ZrTi<sub>2</sub>O (Cmmm) by hybrid DFT (HSE06) → lowest zone-centre optic mode frequency (negative when imaginary) 171.1 cm⁻¹
AuCuIn<sub>2</sub>O<sub>4</sub> (P-6m2), at 4 GPa by DFT (r2SCAN) → lowest zone-centre optic mode frequency (negative when imaginary) 31.19 cm⁻¹
SnSi4Ge5 (R3m) by DFT (r2SCAN) → lowest zone-centre optic mode frequency (negative when imaginary) 46.09 cm⁻¹
K<sub>2</sub>CdSnS<sub>4</sub> (I-42m) by DFT (r2SCAN) → lowest zone-centre optic mode frequency (negative when imaginary) 67.10 cm⁻¹, relative permittivity ε<sub>r</sub> (electronic contribution, averaged over directions) 4.492, long-wavelength refractive index n<sub>∞</sub> averaged over polarisation directions 2.119, double refraction (n<sub>e</sub> − n<sub>o</sub>) 0.275